Calculated properties

Formula; Space group; Theory; μp (full-matrix-element calculation) [cm2/V·s]
zinc-blende BeS; F-43m; full matrix elements in PBEsol, on HSE06's bands; 140
Zr₂N₂Se; P6₃/mmc, No. 194; full matrix elements in PBEsol, on HSE06's bands; 170